Computed values

At the HSE level, orthorhombic VZnO₃ (Cmcm) shows a highest V on-site moment magnitude within atom-centered spheres of 0.72 μ_B.